Within r2SCAN+rVV10, Bi2Pd (space group I4/mmm, tetragonal) is found to have a magnetic moment of 0.00 μB/formula unit.
Mg2O3Sr (space group Immm, orthorhombic) was studied in DFT (r2SCAN), where its magnetic moment equals 0.00 μB/formula unit.